{"formula": "2H-SiC", "case": "-2.25% (10-10) biaxial strain", "xc": "PET-OMat-S+D3(BJ) (machine-learned potential)", "lowest optical phonon frequency at Γ (imaginary shown as negative) [cm^-1]": 246.1, "average lattice thermal conductivity at room temperature [W m-1 K-1]": 681.0, "lattice thermal conductivity perpendicular to the c axis at room temperature [W m-1 K-1]": 711.1, "κL,c(300 K) [W m-1 K-1]": 620.9, "isotopically pure lattice thermal conductivity κ_pure at room temperature, averaged over x, y and z [W m-1 K-1]": 783.1, "measured": "SiC (6H, P63mc): thermal conductivity 4.9 W/(cm K), or 490 W/(m K) (single crystal, in the basal plane, 300 K, n-type, N impurity 1e17 per cm3, longitudinal heat flow); unstrained SiC (6H, P63mc): thermal conductivity 500 W/(m K), thermal conductivity 273 W/(m K) (single crystal, along c, 300 K, semi-insulating)"}